Computed values

* CaBiUO$_2$ in I4mm, #107: r²SCAN charge-current spin polarization P$_j$ -41 %